Computed values

Q: What does r²SCAN, for the best-conducting or the mean polarisation give for La₂Sc₂O in P4/mmm (remark: above a zero of ε1 at 0.75 eV that is too damped to count)?
A: The lowest plasmon energy (best-conducting or mean polarization) is 8.43 eV.

Q: What does r²SCAN, for the best-conducting or the mean polarisation give for V₇W in R3̄m (remark: above a zero of ε1 at 1.66 eV that is too damped to count)?
A: The lowest plasmon energy (best-conducting or mean polarization) is 10.66 eV.

Task: estimate the r²SCAN, for the best-conducting or the mean polarisation result for KCuMnSe₃ in P2₁/m (remark: above a zero of ε1 at 0.82 eV that is too damped to count).
Answer: lowest plasmon energy (best-conducting or mean polarization) 15.72 eV

Task: estimate the r²SCAN, for the best-conducting or the mean polarisation result for hexavanadium tridecaoxide in C2/m (remark: above a zero of ε1 at 0.75 eV that is too damped to count).
Answer: lowest plasmon energy (best-conducting or mean polarization) 10.10 eV

Task: estimate the r²SCAN+rVV10, for the best-conducting or the mean polarisation result for MnP-type palladium monogermanide in Pnma (remark: above a zero of ε1 at 1.40 eV that is too damped to count).
Answer: lowest plasmon energy (best-conducting or mean polarization) 17.87 eV

Q: What does r²SCAN, for the best-conducting or the mean polarisation give for 2H-niobium(IV) telluride (remark: above a zero of ε1 at 0.74 eV that is too damped to count)?
A: The lowest plasmon energy (best-conducting or mean polarization) is 6.97 eV.

Q: What does r²SCAN, for the best-conducting or the mean polarisation give for thorium monosulphide in Fm3̄m (remark: above a zero of ε1 at 0.86 eV that is too damped to count)?
A: The lowest plasmon energy (best-conducting or mean polarization) is 13.59 eV.

Task: estimate the r²SCAN, for the best-conducting or the mean polarisation result for CuZnSe2 in P-4m2.
Answer: lowest plasmon energy (best-conducting or mean polarization) 1.90 eV

Task: estimate the r²SCAN, for the best-conducting or the mean polarisation result for Pt₃Te₂ in R32 (remark: above a zero of ε1 at 0.58 eV that is too damped to count).
Answer: lowest plasmon energy (best-conducting or mean polarization) 19.03 eV

Task: estimate the PBEsol, for the best-conducting or the mean polarisation result for Pt₂CuAl₄ in R3̄m (wavelength: 800, thickness: 10) (remark: above a zero of ε1 at 2.21 eV that is too damped to count).
Answer: lowest plasmon energy (best-conducting or mean polarization) 18.70 eV

Q: What does r²SCAN, for the best-conducting or the mean polarisation give for TaFeP in Pnma (remark: above a zero of ε1 at 0.24 eV that is too damped to count)?
A: The lowest plasmon energy (best-conducting or mean polarization) is 23.54 eV.